DFT results

According to r2SCAN, YZr4Ru5 (space group P4/mmm, No. 123) has a cell volume of 178.0 Å³ and a number of atoms in the cell of 10.

According to r2SCAN, LaInGa2O6 (space group Ibca, No. 73) has a cell volume (Z = 16) of 2030 Å³.